Compound; Space group; Case; Functional; Remark; Result; experiment
TaMoN₂; Pmm2, no. 25; -; GGA-PBEsol; -; "lowest zone-center optical phonon frequency (negative if imaginary) 175.8 cm^-1; electron-phonon coupling constant λ 0.486; electronic mean free path ℓ at room temperature 6.333 nm"; -
Gd₂Rh₂Pb; Cmmm, no. 65; -; HSE; -; calculated band gap 0.00 eV; -
Mg5PdGa; P4/mmm; -; GGA-PBEsol; -; lowest zone-center optical phonon frequency (negative if imaginary) 103.5 cm^-1; -
ordered LaGa₁.₅Al₁.₅; P-6m2, no. 187; -; r²SCAN; -; "hyperbolic window width 0.00 eV; average interband contribution to Im(ε) in the 800–2500 nm range 37"; -
BaNi₂Al₉; P6/mmm, no. 191; -; r²SCAN; -; "free-carrier plasma frequency 4.1 eV; rms Fermi velocity √⟨v_F²⟩ 0.58 ×10⁶ m/s; N(EF) for both spins 0.34 per eV per atom; electron–phonon coupling constant λ 0.42; electron–phonon transport coupling constant λtr 0.39; phonon energy ħω where cumulative λtr(ω) reaches λtr/2 23 meV"; -
Fr₂Ti₂O₅; C2/m, no. 12; temperature: 300 K; r2SCAN+U; -; "cutoff frequency for 50% of the phonon heat transport in 100 nm grains 75 cm^-1; cutoff frequency for 90% of the phonon heat transport in 100 nm grains 477 cm^-1"; -
Re3HS4; C2/m; -; HSE; -; "calculated lowest direct bandgap 2.29 eV; calculated energy gap including spin-orbit interaction 1.80 eV; calculated smallest direct gap including spin–orbit coupling (SOC) 2.15 eV"; -
TiFe₂Al; P4/mmm, no. 123; (100) plane strained biaxially by -2.25%, remaining dimensions unchanged; PBEsol+SOC; -; "near-Fermi-level density of states (DOS, window half-width ≈ 0.2 eV) 1.123 states/eV per atom; maximum spin magnetic moment on a single atom 0.245 Bohr magnetons; largest magnitude of the atomic orbital moment μL 0.017 Bohr magnetons"; -
Fr₂UBr₆; Fm-3m, no. 225; -; r2SCAN+U; -; "minimum uranium–bromine bond distance d_min 2.79 Å; minimum francium–bromine bond distance d_min 4.01 Å"; -
ErTi2Ga4; I4/mmm; -; r²SCAN; -; density of states at the Fermi level 0.50 per eV per atom; -
ordered RbSr₀.₅Ca₀.₅Cl₃; P2₁/c, no. 14; -; r2SCAN+rVV10 shifted to the HSE06 gap; -; "n∞ 1.62; high-frequency dielectric constant 2.62; index of refraction n for 589 nm light 1.64; birefringence in the long-wavelength limit 0.002; birefringence (λ = 589 nm) 0.002; Abbe number 48"; -
BaLa₂O₄; Cmcm, no. 63; -; r²SCAN; -; "energy above the convex hull 40 meV per atom; cohesive energy per atom 6.43 eV/atom; ρ_calc 6.18 g cm⁻³"; -
1T-zirconium disulfide; P-3m1, no. 164; -; r2SCAN+rVV10 shifted to the HSE06 gap; -; "no(589 nm) 3.47; nc(589 nm) 2.93"; refractive index 3.14 (in the basal plane), refractive index 1.74 (along c)
Li3SnV4O12; P1; -; r2SCAN+U; -; heat of formation -2.34 eV/atom; -
gamma-TiAl; P4/mmm; dilute Mg solute; r²SCAN; it replaces Ti; "enthalpy of solution at saturation 0.53 eV; relaxation volume ΔV_rel 3.2 Å³ per solute atom"; -
ScNi₂P₂; I4/mmm, no. 139; (103) surface, top layer Ni, then P; r²SCAN; -; mean of the two principal surface stresses (tension positive) 2.1 N/m; -